Simulation summary

1. HgSrGeS4 in Ama2, #40: r²SCAN+SOC spin splitting of the valence band 0.00 meV, conduction-band spin splitting Δ_c 0.00 meV, spin-splitting strength α in the conduction band 0.10 eV Å